Computed values

formula & space group & theory & result \\
\hline
cubic scandium nitride & - & r2SCAN & unit cell volume 91.04 Å³; number of atoms in the cell 8 \\
KNbO$_{2}$ & P6$_{3}$/mmc, hexagonal & r2SCAN+rVV10 & volume of the unit cell 100.0 Å³; number of formula units Z 2 \\
ScBN$_{2}$ & P$\bar{6}$m2, hexagonal & rev-vdW-DF2 & unit cell volume (4 atoms) 60.74 Å³ \\
Pd$_{3}$Co$_{2}$NiSi$_{3}$ & Pm, monoclinic & vdW-DF-C09 & volume of the unit cell 113.3 Å³; number of formula units Z 1; volume per atom 12.59 Å³ \\